First-principles data

Slack's formula on r2SCAN's elastic constants gives Ca2ZnO3 (P-3m1) a lattice thermal conductivity at 300 K by Slack's formula of 5.4 W/(m K).